First-principles data

When a random alloy of Sr2Mg0.25Ca0.75WO6 in I4/m is calculated with DFT-r2SCAN (remark: The cell didn't keep the structure that is given, since the atoms of one kind of site moved 0.35 Å together, so its values are those of a distorted form), the average length of the magnesium–oxygen bonds in this structure is 2.13 Å and the average length of the calcium–oxygen bonds in this structure is 2.27 Å.

When NaTl2CuF8 in P-1 is calculated with r2SCAN+U, the average partial charge on sodium by Bader partitioning is 0.91 e, the average partial charge on thallium by Bader partitioning is 1.72 e, the average partial charge on copper by Bader partitioning is 1.39 e and the average partial charge on fluorine by Bader partitioning is -0.72 e.

When PdPtCu2 in Cmmm is calculated with DFT-r2SCAN, the nearest-neighbour Pd–Cu distance is 2.62 Å and the nearest-neighbour Pt–Cu distance is 2.62 Å.

We ran BEEF-vdW on Sn substituting for Ta in TaPd2 in Immm (1 in 9) and found that its density of electronic states g(E) within roughly 0.4 eV on either side of the Fermi level is 0.627 states/eV per atom.

When Ba2AlGe2 in C2/m is calculated with DFT-r2SCAN, the K_0 is 39 GPa.

When Sr2CoO4 in Cmce is calculated with r2SCAN+U, the mean Sr Bader volume is 16.0 Å^3, the mean Co Bader volume is 6.9 Å^3 and the mean O Bader volume is 13.2 Å^3.

We ran SCAN+rVV10 on neutral In on the Sb site in Pd6InSb in P4/mmm (32-atom cell, chemical potentials of the pure elements) (remark: doubtful: it includes the strain energy of another functional's geometry) and found that its ΔE_f is 0.02 eV.

When DyNiB4 in I4/mmm is calculated with DFT-r2SCAN, the elastic shear modulus is 150 GPa, the elastic modulus (E) is 359 GPa, the Poisson's ratio is 0.20, the density is 7.35 g/cm3, the B is 199 GPa and the universal anisotropic index is 0.18.